Ba1 Gd1 Mo2 N5 [P4/mmm, #123] was studied in r2SCAN, where its formation energy equals -0.97 eV/atom.
Within r²SCAN+rVV10 with HSE06 band edges, a vacant Ag site in chalcopyrite AGSe (in the growth that favours it most) is found to have a formation energy with Fermi level in mid gap of -0.03 eV.
Im-3m Nb(110) on F-43m TiNiSn(110) was studied in r²SCAN+rVV10, where its shortest distance across equals 2.58 Å and its interface dipole equals 0.237 eV.
Hf1 Pt2 Rh1 [P4/mmm, #123] was studied in r2SCAN, where its colour CIELAB (L*) equals 76, its colour CIELAB (a*) equals 5, its colour CIELAB (b*) equals -7 and its colour CIELAB (C*) equals 8.
Ni5 Pt4 [I4/mmm, #139] was studied in r2SCAN, where its log moment slope with log volume equals 0.87 and its hydrostatic bulk modulus equals 232 GPa.
Within rVV10, Sc2SiGeTe6 [R3] is found to have a volume of 31.4 Å³/atom.
Pt5 Rh4 V4 [I4/m, #87] was studied in r2SCAN, where its formation energy equals -0.47 eV/atom.
ZrSiO$_4$ (zirconium orthosilicate) [I4$_1$/amd, #141] was studied in r2SCAN, where its shear modulus equals 106 GPa, its Young's modulus equals 276 GPa, its Poisson ratio equals 0.30, its density equals 4.63 g/cm³, its hydrostatic bulk modulus equals 223 GPa and its universal anisotropy index equals 1.1. Experiment gives it a shear modulus of 108.92 GPa (zircon, single crystal, 298 K, Hill average from single-crystal elastic constants, ultrasonic pulse), a Young's modulus of 195 GPa (zircon, ceramic, 298 K, monolithic, average of four samples, flexure load-deflection), a Poisson's ratio of 0.25 (zircon, 298 K), a density of 4.68 g/cm³ (zircon, 298 K, approximate) and a bulk modulus of 227.9 GPa (zircon, single crystal, 298 K, adiabatic, nonmetamict).